Calculations on Ga2Au3Ca2 in C2/m, monoclinic with r²SCAN yield a shortest Au–Ga distance of 2.63 angstrom and a shortest Ca–Au distance of 3.09 angstrom.
Calculations on CoYLa in Cm, monoclinic with r²SCAN yield a shortest La–Co distance of 2.65 angstrom and a shortest Y–Co distance of 2.84 angstrom.
Calculations on Pd12Sr2P7 in P-3, trigonal with r²SCAN yield a shortest Pd–P distance of 2.35 angstrom and a shortest Sr–P distance of 3.12 angstrom.
Calculations on Sc3Pd5 in Cmmm with r²SCAN yield a shortest Sc–Pd distance of 2.67 angstrom and a nearest-neighbour Pd–Pd distance of 2.78 angstrom.